Simulation summary

Calculations on Ta9H7 (Imm2) with r2SCAN yield a cell volume V (Z = 2) of 359.0 Å³ and a volume per atom of 11.22 Å³.
Calculations on InGa2N3 (P3m1) with PBEsol yield a unit cell volume (6 atoms) of 76.11 Å³.
Calculations on Ag2MgGeO4 (Pc) with r2SCAN+rVV10 yield a unit cell volume of 217.1 Å³ and a number of atoms in the cell of 16.
With WC, we obtain for Zr6FeBi2 (P-62m) a volume of the unit cell of 192.8 Å³ and a number of formula units Z of 1.
With r2SCAN, we obtain for MnPd14Sb (P4/mmm) a conventional cell volume (Z = 1) of 243.0 Å³.
Calculations on LaIrP (I41md) with PBE yield a volume of the conventional unit cell of 249.4 Å³, a number of formula units Z of 4 and a volume per atom of 20.78 Å³.
Calculations on CrFeCoZn (F-43m) with PET-OMat-S (machine-learned potential) yield a volume of the conventional unit cell of 196.7 Å³ and a number of atoms in the cell of 16.
With MACE-MPA-0+D3(BJ) (machine-learned potential), we obtain for Cd4SnSe5 (Imm2) a volume of the conventional unit cell of 609.8 Å³ and a number of atoms in the cell of 20.
Calculations on Sr2Cr3As2O2 (I-4m2) with MACE-MPA-0 (machine-learned potential) yield a volume of the unit cell of 315.0 Å³ and a number of atoms in the cell of 18.
With r2SCAN, we obtain for Ac2SeTeH2 (P-3m1) a cell volume V of 142.9 Å³ and a number of atoms in the cell of 6.
With r2SCAN+U, we obtain for RbK2Cu2F7 (I4/mmm) a volume of the unit cell of 353.8 Å³, a number of atoms in the cell of 24 and a volume per atom of 14.74 Å³.
With BEEF-vdW, we obtain for MnZn2Al6 (P-62c) (remark: doubtful) a cell volume (18 atoms) of 271.8 Å³.
With r2SCAN+rVV10, we obtain for C2I2F4 (P21/c) a volume of the conventional unit cell (Z = 2) of 316.8 Å³ and a volume per atom of 19.80 Å³.
With r2SCAN, we obtain for EuY3S6 (P21/m) a conventional cell volume (20 atoms) of 475.4 Å³.
Calculations on antifluorite K2Te with SCAN yield a cell volume (Z = 4) of 544.3 Å³.
With r2SCAN+rVV10, we obtain for green phase BaHo2CuO5 a unit cell volume of 478.4 Å³ and a number of formula units Z of 4.
Calculations on Na4Cl3Br (Pm-3m) with r2SCAN-L yield a volume of the unit cell (8 atoms) of 178.6 Å³.
Calculations on AgInS2 (Pna21) with PET-MAD-S 1.6+D3(BJ) (machine-learned potential) yield a volume of the conventional unit cell (16 atoms) of 387.4 Å³.
With PBEsol, we obtain for BaYPt2 (P4/mmm) a volume of the conventional unit cell (4 atoms) of 93.79 Å³ and a volume per atom of 23.45 Å³.
With PET-OMat-S (machine-learned potential), we obtain for Bi2RuAlO6 (Pmm2) a cell volume V of 122.4 Å³, a number of formula units Z of 1 and a volume per atom of 12.24 Å³.
Calculations on ZrV6N7 (R-3) with GFN1-xTB (tight binding) yield a volume of the unit cell (hexagonal axes, Z = 3) of 353.5 Å³.
Calculations on CsY10O10 (P4/nmm) with r2SCAN+rVV10 yield a volume of the unit cell (Z = 2) of 987.4 Å³.
Calculations on GaAlN2 (R-3m) with PET-MAD-S 1.6 (machine-learned potential) yield a cell volume V (hexagonal axes) of 105.3 Å³ and a number of atoms in the cell of 12.
With SevenNet-0+D3(BJ) (machine-learned potential), we obtain for MgOsO4 (Cmmm) a volume of the unit cell (Z = 2) of 131.7 Å³.